Calculated properties

| Compound | Symmetry | Case | Theory | Remark | Result |
|---|---|---|---|---|---|
| Y$_{2}$La$_{8}$Sb$_{2}$SeS$_{3}$ | C2/m | - | r2SCAN+SOC | - | density of states within about 0.4 eV of the Fermi level 0.952 states/eV per atom |
| Mn2Pt9Pd | P4/mmm | neutral Pd vacancy, 48-atom cell | r2SCAN meta-GGA | - | density of states within about 0.4 eV of the Fermi level 0.860 states/eV per atom; spin polarisation near the Fermi level 6.32 %; largest spin moment on one atom 4.202 μB |
| SnAu$_{4}$Sr$_{2}$Ge$_{3}$ | P-4m2 | - | r2SCAN+SOC | - | density of states within about 0.4 eV of the Fermi level 0.370 states/eV per atom |
| Pt$_{4}$S$_{3}$Se$_{5}$ | P3m1 | +1% biaxial strain in the (0001) plane | rVV10 | - | density of states within about 0.4 eV of the Fermi level 0.272 states/eV per atom; energy relative to the unstrained cell 2.197 meV/atom; mean in-plane stress, positive in tension 1.638 GPa |
| Rh$_{2}$MoMg | Cmmm | - | HSE06 hybrid DFT | - | density of states within about 0.4 eV of the Fermi level 0.501 states/eV per atom; highest zone-centre vibration of the computed cell 340.2 cm⁻¹ |
| ZrPt$_{3}$TeSe$_{7}$ | P3m1 | -1.5% uniaxial strain along [11-20] | HSE06+D3(BJ) | - | density of states within about 0.4 eV of the Fermi level 0.101 states/eV per atom |
| Ag$_{6}$Pd$_{2}$Pt | C2/m | Au atom occupying an Ag lattice site (Au$_{\mathrm{Ag}}$) (next to 8 Ag, 1 Pd and 3 Pt), 8.33% Au | r2SCAN meta-GGA | - | density of states within about 0.4 eV of the Fermi level 0.297 states/eV per atom |
| TaHf$_{3}$Sc$_{4}$N$_{8}$ | R-3m | O atom occupying a N lattice site (O$_{\mathrm{N}}$) (next to 3 Hf and 3 Sc), 1 in 16 | DFT (PBEsol) | - | density of states within about 0.4 eV of the Fermi level 0.255 states/eV per atom |
| Ru$_{2}$Sc$_{3}$Mg | P4/mmm | Ag atom occupying a Mg lattice site (Ag$_{\mathrm{Mg}}$), 25% Ag | HSE06 hybrid DFT | - | density of states within about 0.4 eV of the Fermi level 0.441 states/eV per atom |
| SrMo2Si2C | P4/mmm | P substituting for C, 1 in 4 | HSE06 hybrid DFT | - | density of states within about 0.4 eV of the Fermi level 0.316 states/eV per atom |
| Sr2AuIn3 | Cm | Tl substituting for In (site 3 of 3), 1 in 12 | HSE03 | - | density of states within about 0.4 eV of the Fermi level 0.420 states/eV per atom |
| FeMn$_{5}$Pt$_{6}$ | C2/m | on the lattice of Ni6Mn5Fe | HSE06 hybrid DFT | doubtful: it relaxed to a cell whose proportions differ from the given one's by over 8% | density of states within about 0.4 eV of the Fermi level 0.249 states/eV per atom; spin polarisation near the Fermi level -9.53 %; largest spin moment on one atom 4.093 μB |
| In$_{3}$La$_{10}$Sb$_{3}$ | P-62m | - | DFT (PBEsol) | - | density of states within about 0.4 eV of the Fermi level 1.147 states/eV per atom |
| Zn$_{3}$Cu$_{4}$ | R-3 | - | MGGAC | - | density of states within about 0.4 eV of the Fermi level 0.250 states/eV per atom |
| Al$_{5}$Cu$_{7}$Ti | C2 | neutral Al vacancy defect (v$_{\mathrm{Al}}$) (next to 5 Al, 8 Cu and 1 Ti), 26-atom cell | HSE06 hybrid DFT | - | density of states within about 0.4 eV of the Fermi level 0.329 states/eV per atom |
| Sn$_{3}$In$_{3}$Co$_{4}$ | P2/c | - | DFT (PBEsol) | - | density of states within about 0.4 eV of the Fermi level 0.683 states/eV per atom |
| Zn$_{3}$AgTi$_{12}$ | P4/mmm | - | MS0 | - | density of states within about 0.4 eV of the Fermi level 1.210 states/eV per atom |
| Mo2C | P-31m | Pb substituting for Mo, 1 in 18 | vdW-DF3-opt2 | - | density of states within about 0.4 eV of the Fermi level 0.609 states/eV per atom |